With r2SCAN meta-GGA, we obtain for Ag3In2GaO6 in C2/m a unit cell volume of 330.2 Å³ and a number of formula units Z of 2.

Calculations on Ti4MoWAl6 in C2/m with r2SCAN+D3(BJ)-ATM yield a unit cell volume of 370.2 Å³ and a number of atoms in the cell of 24.

With r2SCAN meta-GGA, we obtain for tetragonal zirconium nickel silicide (ZrNi2Si2) in I4/mmm, No. 139 a unit-cell volume (Z = 2) of 135.6 Å³.

Calculations on trigonal BaMgPH in P3m1, No. 156 with HSE06 hybrid DFT yield a unit cell volume (Z = 1) of 84.32 Å³.

With r2SCAN+rVV10, we obtain for orthorhombic digallium tritelluride in Imm2, No. 44 a unit cell volume of 314.7 Å³, a number of formula units Z of 2 and a volume per atom of 31.47 Å³.

Calculations on tetragonal intermetallic V5WFe4 in P4/mmm, No. 123 with PET-OMat-S (machine-learned potential) yield a unit cell volume (Z = 1) of 125.4 Å³.

Calculations on monoclinic Zn5CN2 in P21, No. 4 with r2SCAN+rVV10 yield a unit cell volume of 1095 Å³ and a number of formula units Z of 10.

With r2SCAN+rVV10, we obtain for triclinic C7H7N3O2S in P-1, No. 2 a volume of the conventional unit cell (Z = 2) of 406.0 Å³.

Calculations on Ni2Cu in I41/amd with EAM (force field) yield a cell volume V of 273.3 Å³ and a number of formula units Z of 8.

Calculations on rhombohedral intermetallic CuNiAl12 in R-3, No. 148 with WC yield a cell volume V (hexagonal axes, Z = 3) of 637.6 Å³.

With GGA-PBE, we obtain for Eu(OH)Cl in P3m1 a conventional cell volume of 75.84 Å³ and a number of formula units Z of 1.

Calculations on tetragonal intermetallic CoAl4Ni2Cu in P4mm, No. 99 with r2SCAN meta-GGA yield a unit cell volume of 95.55 Å³ and a number of atoms in the cell of 8.

With GGA-PBEsol, we obtain for orthorhombic lead tin telluride (PbSn2Te3) in Immm, No. 71 a volume of the unit cell (12 atoms) of 382.8 Å³.

Calculations on Ti5Ir4Al in P4/mmm with HSE06 hybrid DFT yield a conventional cell volume of 149.7 Å³, a number of formula units Z of 1 and a volume per atom of 14.97 Å³.

Calculations on MoAl2 in P6/mmm with GGA-PBE yield a volume of the unit cell of 45.65 Å³ and a number of atoms in the cell of 3.

With r2SCAN meta-GGA, we obtain for tetragonal titanium tantalum nitride (Ti2Ta2N3) in I4/mmm, No. 139 a cell volume V (14 atoms) of 157.9 Å³.